Calculated properties

Compound; Symmetry; System; Method; Remark; Result; measured
vanadium mononitride (VN); I4/mmm; -; r²SCAN; -; formation enthalpy -1.22 eV per atom; VN (Fm-3m): formation enthalpy = -52 kcal/mol, or -1.13 eV/atom (298 K)
WSi₃C₄; Amm2; -; PBEsol; without LO-TO splitting; maximum zone-center phonon frequency (no LO-TO splitting) 799 cm⁻¹; -
Ca₂SnO₄(010) [Pbam] with a CaF₂(111) [Fm3̄m] overlayer; -; -; r2SCAN+rVV10 with HSE06 band edges; -; "ΔEv (CaF₂ relative to Ca₂SnO₄) -2.72 eV; ΔEc (CaF₂ relative to Ca₂SnO₄) 2.30 eV"; -
amorphous Hf₃₀.₃Al₅.₃O₅₆N₈.₄; -; -; r2SCAN+rVV10; "a learned potential made the glass; this method failed its lab check; its conductivities tend to be low"; "Allen–Feldman κ at 100 K 0.381 W/(m K); Allen–Feldman κ at 150 K 0.530 W/(m K); Allen–Feldman κ at 200 K 0.648 W/(m K); Allen–Feldman κ at 250 K 0.737 W/(m K); Allen–Feldman κ at 400 K 0.887 W/(m K); Allen–Feldman κ at 500 K 0.935 W/(m K)"; -
Mg2NbMoO6; R3; -; r2SCAN+U; -; "n(Nb 4d) per atom summed over filled states 2.5; VBM-referenced center of mass of the occupied Nb 4d partial DOS -5.17 eV; n(Mo 4d) per atom summed over filled states 4.1; VBM-referenced center of mass of the occupied Mo 4d partial DOS -2.58 eV; n(O 2p) per atom summed over filled states 5.1; VBM-referenced center of mass of the occupied O 2p partial DOS -3.64 eV"; -
Ti₃C₂P; P6₃/mmc; -; PBEsol; -; formation enthalpy -1.06 eV per atom; -
C₉H₅ClN₂OS; P1̄; -; r2SCAN+rVV10; -; electron band mass 5.30 mₑ; -
Zr₃O(101̄1) [R3̄c] on HoHg(110) [Pm3̄m]; -; -; r2SCAN+rVV10; -; "work of separation 2.50 J/m^2; minimum atom–atom distance between film and substrate 2.38 Å; work function of Zr₃O minus that of HoHg -0.55 eV"; -
potassium hexahydroxoplumbate(IV) (K₂Pb(OH)₆); R3̄; electrons; HSE06 with spin–orbit coupling; -; "absolute Seebeck coefficient S(T = 900 K) at doping level N = 1e+18 cm⁻³ -547 μV K⁻¹; absolute Seebeck coefficient S(T = 900 K) at doping level N = 1e+19 cm⁻³ -350 μV K⁻¹; absolute Seebeck coefficient S(T = 900 K) at doping level N = 1e+20 cm⁻³ -167 μV K⁻¹"; -
LaPdAg; Pnma; -; r²SCAN; -; "PDOS(EF) of lanthanum 5d orbitals per eV per atom of La 0.77; PDOS(EF) of lanthanum 4f orbitals per eV per atom of La 0.086; PDOS(EF) of palladium 4d orbitals per eV per atom of Pd 0.094; PDOS(EF) of silver 4d orbitals per eV per atom of Ag 0.031"; -
CrSO4; Cmcm; -; r2SCAN+U; -; "largest on-site spin moment (sphere-integrated) 3.15 μB; total energy of the lowest non-AM ordering minus that of the lowest AM ordering -5.5 meV per magnetic atom"; -
TaPd₂; Immm; -; r²SCAN; -; "real part of the dielectric constant at a wavelength of 633 nm 6.7; Im(ε) at 633 nm 18"; -